Computed values

When KNiH3 in No. 194 is calculated with harmonic phonons (r2SCAN, with PBEsol+U's Born charges), the ratio of the lowest phonon gap's upper edge to its lower (1 if there is no gap) by r2SCAN is 1.15, the zero-point energy by r2SCAN is 124.6 meV per atom, the vibrational entropy at 298 K by r2SCAN is 81.5 J/(mol K) and the harmonic heat capacity at 298 K by r2SCAN is 63.0 J/(mol K).

We ran r2SCAN, harmonic on HfGe2O6 in No. 15 and found that its ratio of the lowest phonon gap's upper edge to its lower (1 if there is no gap) by r2SCAN is 1.02, its zero-point energy by r2SCAN is 75.2 meV per atom and its vibrational entropy at 298 K by r2SCAN is 176.4 J/(mol K).

When Li5Ni4GaTi2O12 in No. 5 is calculated with harmonic phonons (r2SCAN, with PBEsol+U's Born charges), the ratio of the lowest phonon gap's upper edge to its lower (1 if there is no gap) by r2SCAN is 1, the zero-point energy by r2SCAN is 67.8 meV per atom, the vibrational entropy at 298 K by r2SCAN is 394 J/(mol K), the harmonic heat capacity at 298 K by r2SCAN is 458 J/(mol K) and the harmonic heat capacity per volume at 298 K by r2SCAN is 3.65 MJ/(m³·K).

We ran r2SCAN, harmonic on V2Mn3Al in No. 164 and found that its ratio of the lowest phonon gap's upper edge to its lower (1 if there is no gap) by r2SCAN is 1.19, its zero-point energy by r2SCAN is 41.8 meV per atom and its vibrational entropy at 298 K by r2SCAN is 152.4 J/(mol K).

We ran r2SCAN, harmonic on Ruddlesden–Popper Sr3Ti2O7 and found that its ratio of the lowest phonon gap's upper edge to its lower (1 if there is no gap) by r2SCAN is 1.05, its zero-point energy by r2SCAN is 57.1 meV per atom and its vibrational entropy at 298 K by r2SCAN is 269 J/(mol K).

When Ca2HgZnS4 in No. 121 (element: Zn) is calculated with r2SCAN, harmonic, the ratio of the lowest phonon gap's upper edge to its lower (1 if there is no gap) by r2SCAN is 1.05, the zero-point energy by r2SCAN is 33.6 meV per atom, the vibrational entropy at 298 K by r2SCAN is 280.8 J/(mol K), the mean frequency of Zn's vibrations by r2SCAN is 136 cm⁻¹, the mean force constant of Zn by r2SCAN is 91 N/m and the root-mean-square displacement of Zn along one axis at 0 K by r2SCAN is 0.0516 Å.

We ran r2SCAN, harmonic on NaBa3Ti5Ta3O21 in No. 36 (element: Ti) and found that its ratio of the lowest phonon gap's upper edge to its lower (1 if there is no gap) by r2SCAN is 1.14, its zero-point energy by r2SCAN is 64.1 meV per atom, its vibrational entropy at 298 K by r2SCAN is 713 J/(mol K), its mean frequency of Ti's vibrations by r2SCAN is 307 cm⁻¹, its mean force constant of Ti by r2SCAN is 343 N/m and its root-mean-square displacement of Ti along one axis at 0 K by r2SCAN is 0.0413 Å.

When Ba3Sr3Au4Al4O10 in No. 146 (element: Au) is calculated with r2SCAN, harmonic, the ratio of the lowest phonon gap's upper edge to its lower (1 if there is no gap) by r2SCAN is 1.02, the zero-point energy by r2SCAN is 53.8 meV per atom, the vibrational entropy at 298 K by r2SCAN is 710 J/(mol K), the mean frequency of Au's vibrations by r2SCAN is 53 cm⁻¹, the mean force constant of Au by r2SCAN is 39 N/m and the root-mean-square displacement of Au along one axis at 0 K by r2SCAN is 0.0434 Å.

Experimentally, CaAl2O4 (P21/c) has a standard entropy of 114.22 J/(mol K) (298 K). When calcium monoaluminate (CaAl2O4) in No. 4 is calculated with r2SCAN, harmonic, the ratio of the lowest phonon gap's upper edge to its lower (1 if there is no gap) by r2SCAN is 1.04, the zero-point energy by r2SCAN is 81.9 meV per atom and the vibrational entropy at 298 K by r2SCAN is 113.4 J/(mol K).

We ran r2SCAN+rVV10, harmonic on La4CS3 in No. 13 and found that its ratio of the lowest phonon gap's upper edge to its lower (1 if there is no gap) by r2SCAN is 1.19, its zero-point energy by r2SCAN is 33.1 meV per atom and its vibrational entropy at 298 K by r2SCAN is 261.6 J/(mol K).

We ran r2SCAN+rVV10, harmonic on Ag2WSe4 in No. 121 (element: Ag) and found that its ratio of the lowest phonon gap's upper edge to its lower (1 if there is no gap) by r2SCAN is 1.15, its zero-point energy by r2SCAN is 25.7 meV per atom, its vibrational entropy at 298 K by r2SCAN is 291.2 J/(mol K), its mean frequency of Ag's vibrations by r2SCAN is 92 cm⁻¹, its mean force constant of Ag by r2SCAN with dispersion forces is 73 N/m and its root-mean-square displacement of Ag along one axis at 0 K by r2SCAN is 0.0516 Å.

When Sc5Pt26Te10 in No. 79 is calculated with r2SCAN, harmonic, the ratio of the lowest phonon gap's upper edge to its lower (1 if there is no gap) by r2SCAN is 1.11, the zero-point energy by r2SCAN is 24.7 meV per atom and the vibrational entropy at 298 K by r2SCAN is 1603 J/(mol K).

We ran r2SCAN, harmonic on Na7Sr8Mg9 in No. 164 and found that its ratio of the lowest phonon gap's upper edge to its lower (1 if there is no gap) by r2SCAN is 1, its zero-point energy by r2SCAN is 21.2 meV per atom and its vibrational entropy at 298 K by r2SCAN is 1015 J/(mol K).

We ran r2SCAN, harmonic on ErHgGa in No. 186 and found that its ratio of the lowest phonon gap's upper edge to its lower (1 if there is no gap) by r2SCAN is 1.21, its zero-point energy by r2SCAN is 20.6 meV per atom and its vibrational entropy at 298 K by r2SCAN is 130.5 J/(mol K).

We ran r2SCAN, harmonic on La4O4S3 in No. 38 and found that its ratio of the lowest phonon gap's upper edge to its lower (1 if there is no gap) by r2SCAN is 1, its zero-point energy by r2SCAN is 44.3 meV per atom and its vibrational entropy at 298 K by r2SCAN is 300 J/(mol K).

We ran r2SCAN, harmonic on Ti3OsIr in P4mm and found that its ratio of the lowest phonon gap's upper edge to its lower (1 if there is no gap) by r2SCAN is 1, its zero-point energy by r2SCAN is 39.4 meV per atom and its vibrational entropy at 298 K by r2SCAN is 138.0 J/(mol K).